Calculated properties

r²SCAN+rVV10 with HSE06 band edges gives Ba2ZnBi2(110) deposited on Sb2TeSe2(0001) an E_v(film) - E_v(substrate) of 1.44 eV and an E_c(film) - E_c(substrate) of 0.964 eV.
vdW-DF-cx predicts that Ag substituting for W in D019 WIr3 (P63/mmc) (1 in 6) has a density of states within about 0.4 eV of the Fermi energy of 0.584 states/eV per atom.
DFT (r2SCAN) gives ordered CuSe1.5S0.5 (No. 6) an unscreened free-carrier plasma energy ħω_p of 4.62 eV, a smallest principal value of unscreened ħω_p of 4.09 eV, a ħω of the lowest plasmon of 19.34 eV, a solar absorptance at zero transmittance of 52 %, a light transmittance τ_v of a 10 nm layer of 58 % and a hyperbolic bandwidth of 0.00 eV.
DFT (r2SCAN) gives pyrite-type MgSe2 (No. 205) a Pugh ratio (K/G) of 1.63, a longitudinal elastic wave velocity (v_l) of 4.73 km/s, a shear sound velocity of 2.74 km/s, an average speed of sound of 3.05 km/s, a Debye temperature T_D of 321 K and a glass limit of κ_lat of 0.71 W m-1 K-1.
r²SCAN shifted to the HSE06 gap gives GdBiO4 (No. 15) a n(0) of 2.25, an electronic dielectric constant of 5.08, a refractive index at 589 nm of 2.42, a Δn (long-wavelength limit) of 0.099, a birefringence at 589 nm of 0.105 and a threshold energy for direct absorption of 1 per micrometer of 2.37 eV.
DFT (r2SCAN) gives Na4Ca(CN2)3 (No. 229) a cell volume per atom of 13.3 Å³ per atom.
r²SCAN+U gives monoclinic NaNiO2 (at T = 600 K) an intragrain lattice thermal conductivity along a for a grain size of 100 nm of 5.0 W m-1 K-1, a lattice thermal conductivity along the b axis within a single 100 nm grain of 12 W m-1 K-1 and an intragranular κ_lat along the c axis (grain size 100 nm) of 3.1 W m-1 K-1.
DFT (r2SCAN) gives ScZr2 (Cmcm) a C11 of 140 GPa, a C12 of 47.8 GPa, a C13 of 50.2 GPa, a C22 of 149 GPa, a C23 of 51.4 GPa and a C33 of 150 GPa.